Formula	Symmetry	Method	Remark	Onset of direct absorption at 1 per μm [eV]	Theoretical onset above band gap [eV]	Onset of direct absorption at 10 per μm [eV]	Direct absorption at 589 nm [per μm]	Efficiency of an ideal solar cell 0.5 μm thick by direct absorption [%]
C9H10N2O4S	P2_1, #4	r²SCAN+rVV10 shifted to the HSE06 gap	-	4.83	0.20	4.86	0.00	0.0
C4H14Br2N2	P21/c	r²SCAN+rVV10 shifted to the HSE06 gap	-	6.30	0.17	6.51	0.00	0.0
BaAlNbO5	C2/c, #15	r²SCAN shifted to the HSE06 gap	-	4.68	0.19	5.00	0.00	0.0
C12H32CaO19	C2, #5	r²SCAN+rVV10 shifted to the HSE06 gap	-	6.57	0.08	7.75	0.00	0.0
C6H7N3OS	P-1, #2	r²SCAN+rVV10 shifted to the HSE06 gap	-	3.11	0.03	3.18	0.00	3.4
C10H12N2O5	P2_1, #4	r²SCAN+rVV10 shifted to the HSE06 gap	-	5.18	0.06	5.26	0.00	0.0
Ba2CaNi3F12	R-3m, #166	r²SCAN+U shifted to the HSE06 gap	-	6.46	0.25	8.33	0.00	0.0
K3Pr(PO4)2	P2_1/m, #11	r²SCAN shifted to the HSE06 gap	4f levels left out	6.90	0.26	7.41	0.00	0.0